First-principles data

- Pb₂GaTa₄ (I4/mmm): DFT-r2SCAN volume of the unit cell (Z = 2) 302.4 Å³